Computed values

| Formula | Symmetry | Case | Method | Remark | Result | lab value |
|---|---|---|---|---|---|---|
| monoclinic HfPdGe | P21/m, monoclinic | - | DFT-r2SCAN | - | heat of formation -0.9 eV atom⁻¹ | - |
| tetragonal Nb3Au2 | I4/mmm, tetragonal | +3% [001] uniaxial strain, lateral dimensions fixed | OFR2 | - | mean density of states in a window of roughly ±0.2 eV centred on EF 0.720 states/eV per atom; E_strain 12.69 meV atom⁻¹; uniaxial stress (tension positive) 7.625 GPa | - |
| orthorhombic La2TeS2 | Immm, orthorhombic | - | r²SCAN+rVV10 shifted to the HSE06 gap | - | direct absorption onset at α = 1 μm⁻¹ 3.12 eV; calculated optical absorption onset relative to Eg 0.39 eV; direct absorption onset at α = 10 μm⁻¹ 3.22 eV; absorption coefficient at 589 nm from direct transitions 0.00 per μm; maximum theoretical PV efficiency for a 0.5-micrometer-thick absorber (direct absorption only) 3.0 % | - |
| tetragonal BeCu2SnTe4 | I-4, tetragonal | under uniaxial strain of -2.4% in the [100] direction | MACE-MPA-0 (machine-learned potential) | - | wavenumber of the lowest-lying optical phonon at the Brillouin zone centre (negative if imaginary) 58.93 cm^-1 | - |
| rhombohedral Sr2CaV2O8 | R-3m, rhombohedral | - | DFT-r2SCAN | - | m* of holes parallel to the (001) plane 2.2 mₑ; hole mass parallel to the c-axis 5.5 mₑ | - |
| monoclinic AgPdCl3 | C2/m, monoclinic | - | r²SCAN+rVV10 | - | electron effective mass m* 1.20 mₑ | - |
| monoclinic Sr2YAg5S6 | C2/m, monoclinic | - | DFT-r2SCAN | - | Fröhlich α (electrons) 1.35; Eb (electron polaron) 39 meV; polaron mass for electrons 0.59 mₑ; effective longitudinal optical phonon frequency 28 meV | - |
| RhSbS | Pmn21 | +1.5% uniaxial strain along [100] | DFT-r2SCAN | - | V/N 19 Å³/atom | - |
| triclinic C18H22CuN4O8S2 | P-1, triclinic | - | r²SCAN+rVV10 shifted to the HSE06 gap | - | calculated optical absorption onset relative to Eg 1.21 eV; direct absorption onset at α = 10 μm⁻¹ 4.48 eV; absorption coefficient at 589 nm from direct transitions 0.00 per μm; maximum theoretical PV efficiency for a 0.5-micrometer-thick absorber (direct absorption only) 1.5 % | - |
| MoRhP2 | P63/mmc | - | DFT-r2SCAN | - | reflectance dip wavelength 650 nm; reflectance at the dip minimum 48 % | - |
| tetragonal Mg2CdS3 | I4/mmm, tetragonal | (112) face | DFT-r2SCAN | - | surface energy 0.6 J/m^2 | - |
| NaGaAs | C2/m | - | DFT-r2SCAN | - | me* along b 0.11 mₑ; me* (17° from [100]) 0.13 mₑ; effective mass of electrons at an angle of 17° to the normal of the ab plane 0.25 mₑ | - |
| Ca3SiO | Imma | N on O's site | r²SCAN with HSE06 band edges | Its formation energy is below zero at every Fermi level, so either the crystal takes up this defect in bulk, or a competing phase that would limit it isn't listed | (0/−1) thermodynamic transition level above the valence band edge 0.00 eV; (0/−1) thermodynamic transition level below the conduction band edge 0.58 eV | - |
| tetragonal Mg2RhIr2Zn5 | P4/mbm, tetragonal | - | DFT-r2SCAN | - | unscreened Drude plasma energy 3.87 eV; minimum principal-axis bare plasma energy ħω_p,min 2.79 eV; lowest volume plasmon energy Ep 14.83 eV; solar energy absorption of an opaque layer 45 %; luminous transmittance of a 10 nm thick film 33 %; width of the hyperbolic region 0.00 eV | - |
| tetragonal BaLa2PtO5 | P4/mbm, tetragonal | conduction-band electrons | r²SCAN + spin-orbit coupling | - | maximum power factor divided by relaxation time at 300 K 7.0 ×10¹⁰ W/(m K² s); maximum power factor divided by relaxation time at 600 K 17 ×10¹⁰ W/(m K² s); maximum power factor divided by relaxation time at 900 K 26 ×10¹⁰ W/(m K² s) | - |
| rhombohedral NiTiO3 | R3, rhombohedral | - | DFT-r2SCAN | - | direction-averaged hole mass mh (harmonic mean) 2.310 mₑ; maximum local spin moment 1.637 μ_B | NiTiO3 (trigonal, R-3): ordered moment = 2.2 μB (for Ni, 4.2 K) |